Computed values

tetragonal MgIr2O6 (P-421m) by PBEsol → cell volume (Z = 2) 192.4 Å³
hexagonal La2O3 by optB88-vdW → cell volume 82.29 Å³, number of atoms in the cell 5
triclinic Cu3ZnV4O14 (P1) by r²SCAN → cell volume 292.2 Å³, number of atoms in the cell 22, volume per atom 13.28 Å³
cubic Be26PdSe27 (F-43m) by HSEsol → cell volume 3663 Å³, number of atoms in the cell 216
orthorhombic NaLiTe (Pnma) by MACE-MPA-0 (machine-learned potential) → cell volume (12 atoms) 296.6 Å³
trigonal GeIn3SbSe7 (P3m1) by rev-vdW-DF2 → cell volume (Z = 1) 304.5 Å³
orthorhombic ScCoFeGe2 (F222) by MACE-MPA-0 (machine-learned potential) → cell volume (Z = 4) 297.7 Å³
tetragonal Sr2TiSnO6 (P4/mcc) by rigid-ion Morse (force field) (remark: doubtful) → cell volume (Z = 2) 255.0 Å³
Mn3Ge (P63/mmc) by PBE → cell volume 96.68 Å³, number of formula units Z 2
rocksalt NdSe by PBE → cell volume (Z = 4) 220.0 Å³
Sc2AlHg (Fm-3m) by MS2 → cell volume (Z = 4) 327.9 Å³
pyrite IrO2 by PBE → cell volume (Z = 4) 118.5 Å³
Lu2HgS4 (Fd-3m) by PBEsol → cell volume 1323 Å³, number of atoms in the cell 56
trigonal GaBP2 (P3m1) by PBEsol → cell volume (Z = 1) 62.25 Å³
triclinic CsPO2S (P-1) by r2SCAN+rVV10 → cell volume (20 atoms) 452.4 Å³
rhombohedral Ga3AlP2Sb2 (R3m) by PBEsol → cell volume (hexagonal axes) 584.2 Å³, number of formula units Z 3, volume per atom 24.34 Å³
hexagonal Mn3Co3AsP2 (P-62m) by MACE-MPA-0 (machine-learned potential) → cell volume (Z = 1) 107.6 Å³
hexagonal CsSnP (P63mc) by PBEsol → cell volume (Z = 2) 195.1 Å³
orthorhombic TaMnPt2 (Fmmm) by PET-OMat-S (machine-learned potential) → cell volume 244.1 Å³, number of atoms in the cell 16, volume per atom 15.26 Å³
tetragonal HgSnS2 (P4/mmm) by PW91 → cell volume 90.84 Å³, number of atoms in the cell 4
monoclinic Cs4Au2O (C2/m) by r²SCAN → cell volume 534.7 Å³, number of atoms in the cell 14
monoclinic Al4Ge3O12 (C2/m) by r²SCAN → cell volume (38 atoms) 367.1 Å³, volume per atom 9.660 Å³
zincblende InSb by PBE → cell volume (8 atoms) 289.6 Å³
gamma2′-AuCd by PBEsol+D3(BJ) → cell volume 70.14 Å³, number of atoms in the cell 4
zinc-blende ZnSe (F-43m) by MACE-MPA-0 (a learned potential that was trained on PBE), at its own relaxed structure and not DFT's → cell volume (8 atoms) 189.9 Å³, volume per atom 23.74 Å³
rhombohedral TlBiSe2 (R-3m) by r2SCAN+rVV10 → cell volume (hexagonal axes) 353.8 Å³, number of atoms in the cell 12
monoclinic USc2P (P21/c) by r²SCAN → cell volume 350.1 Å³, number of atoms in the cell 16
cubic CoAsS (P213) by r2SCAN+rVV10 → cell volume 170.3 Å³, number of formula units Z 4
orthorhombic CaScZn4 (Pmmm) by TM → cell volume 109.4 Å³, number of atoms in the cell 6, volume per atom 18.24 Å³
monoclinic ordered Sn0.25Ge0.75S2 (C2/m) by r2SCAN+D3(BJ) → cell volume (24 atoms) 493.3 Å³, volume per atom 20.55 Å³
tetragonal PbCdTe2 (I4/mcm) by r²SCAN → cell volume 488.8 Å³, number of atoms in the cell 16, volume per atom 30.55 Å³
rhombohedral FeCN2 (R-3m) by PET-OMat-S (machine-learned potential) → cell volume (hexagonal axes) 128.0 Å³, number of atoms in the cell 12